DFT results

At the MS1 level, tetragonal zircon BiVO4 (No. 141) shows a unit cell volume of 349.5 Å³ and a number of formula units Z of 4.